DFT results

Formula  Symmetry  Functional  Energy above hull [meV/atom]  Cohesive energy [eV/atom]  States at Fermi level [per eV per atom]  Unenhanced Sommerfeld coefficient [mJ/(mol K²)]  Density [g/cm³]
Cu5Ga2La  Immm  DFT (r2SCAN)  103  3.84  0.42  8.00  7.69
Ba4Cu  Cmce  r²SCAN+rVV10  35  2.58  0.81  9.55  3.79